First-principles data

GFN1-xTB (tight binding) gives Al$_4$NPAs$_2$ in #160 a volume of the unit cell (hexagonal axes, Z = 3) of 462.7 Å³.
DFT (r2SCAN) predicts that ZrNbSn in I4/mmm has a cell volume V (12 atoms) of 255.0 Å³.
r2SCAN+rVV10 predicts that Li2CdCl4 in Fd-3m has a unit-cell volume (56 atoms) of 1187 Å³.
DFT (r2SCAN) predicts that Ni$_3$Sn$_2$Sb$_2$ in #12 has a cell volume (Z = 2) of 253.6 Å³.
DFT (r2SCAN) predicts that half-Heusler LuPdSb has a unit-cell volume of 272.5 Å³, a number of atoms in the cell of 12 and a volume per atom of 22.71 Å³.
hybrid DFT (HSE06) predicts that CdHgSnSiBi4 in I-4 has a volume of the conventional unit cell of 573.8 Å³, a number of formula units Z of 2 and a volume per atom of 35.86 Å³.
DFT (r2SCAN) predicts that Al$_3$As$_2$N in #36 has a volume of the conventional unit cell of 422.4 Å³ and a number of atoms in the cell of 24.
MACE-MPA-0+D3(BJ) (machine-learned potential) predicts that zinc metasilicate in #12 has a conventional cell volume of 208.3 Å³ and a number of atoms in the cell of 20.
hybrid DFT (HSE06) predicts that Ga$_4$InAs$_5$ in #119 has a cell volume V (20 atoms) of 479.9 Å³ and a volume per atom of 24.00 Å³.
DFT (r2SCAN) predicts that tungsten phosphide in #109 has a unit cell volume of 115.8 Å³, a number of formula units Z of 4 and a volume per atom of 14.48 Å³.
r2SCAN+U gives KCoMnF6 in I-4m2 a cell volume V of 251.8 Å³ and a number of formula units Z of 2.
r2SCAN+rVV10 gives FeOCl·H$_2$O in #39 a volume of the conventional unit cell of 353.8 Å³ and a number of atoms in the cell of 24.
DFT-PBEsol predicts that HgAlInSe$_2$Te$_2$ in #5 has a unit cell volume (14 atoms) of 418.8 Å³ and a volume per atom of 29.91 Å³.
DFT (r2SCAN) gives copper carbodiimide in #63 a conventional cell volume (16 atoms) of 162.8 Å³ and a volume per atom of 10.18 Å³.
MACE-MPA-0 (machine-learned potential) gives Hf$_8$Pd in #139 a cell volume V of 384.6 Å³ and a number of formula units Z of 2.
DFT (r2SCAN) predicts that CoRuNiSi$_6$ in #156 has a cell volume V of 120.5 Å³ and a number of atoms in the cell of 9.